Calculated properties

BaBiCuS2Se (Cmcm) | GGA-PBEsol | hole mass (harmonic mean over directions): 1.143 m_e
zinc indium sulfide Zn5In2S8 (I-4m2), uniaxial ε_[110] = +1.6%, ε_⊥ = 0 | GGA-PBEsol | hole mass (harmonic mean over directions): 0.458 m_e | energy relative to the unstrained cell: 1.129 meV/atom | uniaxial stress, positive in tension: 1.255 GPa
CdZn4Se3Te2 (Cm) | r2SCAN+rVV10 (remark: doubtful) | hole mass (harmonic mean over directions): 0.279 m_e
C10H4N4S4 (P21/c), at 4 GPa | r2SCAN+D3(BJ) (remark: doubtful) | hole mass (harmonic mean over directions): 0.803 m_e
Ag2HgSiTeSe3 (Pmn21) | r²SCAN (remark: doubtful: the gap is so narrow that the bands may be inverted) | hole mass (harmonic mean over directions): 0.667 m_e
cesium lithium palladium hydride Cs3LiPd2H4 (Amm2) | r²SCAN (remark: doubtful) | hole mass (harmonic mean over directions): 1.047 m_e
Mg6Te5Se (C2/m), uniaxial [010] strain of -3.6% | r²SCAN | hole mass (harmonic mean over directions): 0.349 m_e | energy relative to the unstrained cell: 9.708 meV/atom | uniaxial stress, positive in tension: -3.509 GPa
scandium sesquiselenide (Sc2Se3) (R-3) | r²SCAN | hole mass (harmonic mean over directions): 0.351 m_e